DFT results

- tetragonal Bi2NiOsZr2 (I-42d): r²SCAN electric field gradient Vzz at Zr 4.96 ×10²¹ V/m², ηQ(Zr) 0.94, magnitude of e²qQ/h at the Zr site 21.1 MHz, maximum zirconium nuclear quadrupole resonance (NQR) frequency 5.64 MHz, electric field gradient Vzz at Ni -0.29 ×10²¹ V/m², ηQ(Ni) 0.00